According to r²SCAN+rVV10 shifted to the HSE06 gap, dipotassium disulfide (P-62m) has a refractive index at 589 nm (across c) of 1.74 and a refractive index at 589 nm (along c) of 2.03.

According to DFT-r2SCAN, Ca8Mg2Al (Imm2) has an absorption of a small sphere in water (400 to 700 nm) of 50 μm²/μm³ and an absorption of a small sphere in water (700 to 1350 nm) of 6.1 μm²/μm³.

According to DFT-r2SCAN, Ba2CaSn2 (C2/m) has a mean Bader charge (Ba) of 1.18 e, a mean Bader charge (Ca) of 1.29 e and a mean Bader charge (Sn) of -1.82 e.

According to DFT-HSE06, Mg on Si's site next to interstitial Cu in α-quartz SiO2 (P3221) (remark: Mg_Si–Cu_i can rearrange into a lower defect; the host may rearrange around Mg_Si(+1); a lower state of Mg_Si(+1) may be missing) has a binding energy (positive if they attract) (Fermi level at the valence band's top) of 0.76 eV.

Experiment gives BeS (ZnS type, F-43m) a density of 2.36 g/cm³. Experiment gives BeS (zincblende, F-43m) a cohesive energy of 200.8 kcal/mol. At the DFT-r2SCAN level, beryllium monosulfide (P63mc) shows an energy above hull of 0.0 meV/atom, a cohesive energy of 4.60 eV/atom and a density of 2.36 g/cm³.

At the mTASK level, Mg5TeSe4 (Immm) (+1% biaxial strain in the (100) plane) shows a mean electron mass of 0.35 m_e.

At the DFT-HSE06 level, the Pm_Hg defect in HgMg2S3 (Fdd2) (remark: 4f levels left out) shows a transition level above valence band (+1/0) of 2.70 eV and a transition level below conduction band (+1/0) of 0.04 eV.

According to r²SCAN+rVV10, Cd2SrRb3Cl9 (P-3m1) has a hole mass (in the ab plane) of 1.1 m_e and a hole mass (along c) of 1.7 m_e.

According to r²SCAN+rVV10, Ca2Sb3 (Pnna) has a plasma frequency of 3.61 eV, a rms Fermi velocity of 8.54 ×10⁵ m/s, a resistivity times mean free path of 33.3 ×10⁻¹⁶ Ω m², a lowest plasma frequency of 1.39 eV, a highest plasma frequency of 4.34 eV and a resistivity times mean free path along best axis of 23.4 ×10⁻¹⁶ Ω m².

According to DFT-r2SCAN, Zn3Ni4Fe (P4/mmm) has a shear modulus of 61 GPa and a Young's modulus of 163 GPa.

At the revTPSS level, tungsten(IV) chloride (C2/m) shows a volume of 33.0 Å³/atom.

According to DFT-r2SCAN, Ca2LaZn6 (P6/mmm) has a mean Bader basin volume (Ca) of 14.8 Å³, a mean Bader basin volume (La) of 24.0 Å³ and a mean Bader basin volume (Zn) of 24.3 Å³.

According to DFT-r2SCAN, CuCo4 (I4/m) has a width of hyperbolic range of 0.00 eV and a mean interband ε2 from 800 to 2500 nm of 35.

According to DFT-r2SCAN, Ta2Li16ON8 (R-3) has a quadrupole coupling size (O) of 0.514 MHz and a highest NQR line (O) of 0.154 MHz.

According to DFT-r2SCAN, IrMnZr2 (P4/mmm) has a reflectance (450 nm) of 46 %, a reflectance (550 nm) of 53 %, a reflectance (633 nm) of 58 % and a reflectance (650 nm) of 58 %.

At the r²SCAN+rVV10 level, BiNaK2Br6 (P21/c) shows an energy above hull of 12 meV/atom, a cohesive energy of 2.95 eV/atom, a density of 4.02 g/cm³ and a formation energy with spin-orbit coupling of -1.467 eV/atom.

At the r²SCAN+U level, V2Gd2O7 (C2) shows a field gradient Vzz (V) of 5.11 ×10²¹ V/m², a field gradient's asymmetry (V) of 0.82, a quadrupole coupling size (V) of 6.43 MHz and a highest NQR line (V) of 1.28 MHz.

According to anisotropic Eliashberg theory in r²SCAN, NbTiB4 (P6/mmm) (spin-orbit: if heavy) has a superconducting temperature by anisotropic Eliashberg theory in r2SCAN, with any correction for spin-orbit coupling of 0.1 K.

According to r²SCAN shifted to the HSE06 gap, Pa2Y2Se7 (Imm2) has a calculated onset above band gap of 0.02 eV, an onset of direct absorption at 10 per μm of 0.55 eV, a direct absorption at 589 nm of 19 per μm and an efficiency of an ideal solar cell 0.5 μm thick by direct absorption of 12.8 %.

According to r²SCAN+rVV10, Pt(111) deposited on InGaAs2(100) [zincblende (110)] has a shortest distance across of 2.34 Å and an interface dipole of 1.48 eV.

At the r²SCAN+rVV10 shifted to the HSE06 gap level, RhH2Cl6 (C2/c) shows a calculated onset above band gap of 0.02 eV, an onset of direct absorption at 10 per μm of 1.64 eV, a direct absorption at 589 nm of 4.7 per μm and an efficiency of an ideal solar cell 0.5 μm thick by direct absorption of 31.8 %.

According to DFT (LDA), Al2Mg6N (Fm-3m) (on the lattice of Mg6Ga2N) has a density of states within about 0.2 eV of the Fermi level of 0.423 states/eV per atom.

According to r²SCAN+rVV10 with HSE06 band edges, CuGaS2(110) on a Lu2WO6(001) substrate has a valence offset (film less substrate) of 2.71 eV and a conduction offset (film less substrate) of 0.147 eV.

According to r²SCAN + SOC, Ti2InC (P63/mmc) (remark: The undoped crystal's own electrons and holes change the coefficient by 10 μV/K or more up to 10²¹ per cm³ at 300 K, up to 10²¹ at 600 K and up to 10²¹ at 900 K, and the second set's often at heavier doping and lower temperature too. Those values hang on the overlap, and on giving electrons and holes the same relaxation time. r2SCAN can close a real gap. HSE06 gives these bands no gap) has a undoped conductivity over relaxation time (a, 300 K) of 370 ×10¹⁸ per Ω m s, a undoped conductivity over relaxation time (a, 600 K) of 370 ×10¹⁸ per Ω m s, a undoped conductivity over relaxation time (a, 900 K) of 370 ×10¹⁸ per Ω m s, a undoped conductivity over relaxation time (c, 300 K) of 67 ×10¹⁸ per Ω m s, a undoped conductivity over relaxation time (c, 600 K) of 69 ×10¹⁸ per Ω m s and a undoped conductivity over relaxation time (c, 900 K) of 71 ×10¹⁸ per Ω m s.